First-principles data

Formula; Symmetry; Theory; Calculated G₀W₀+SOC gap difference Eg(direct) − Eg(fundamental) [eV]
SrBi2O6; #162; G0W0@r2SCAN (with r2SCAN's spin-orbit coupling added); 0.21